vdW-DF-cx run on Sc2TaNbO8 (C2) (remark: doubtful: it includes the strain energy of another functional's geometry) finished: excess enthalpy over a mechanical mixture of C2/c ScTaO4 and C2/c ScNbO4 = 0.080 meV/atom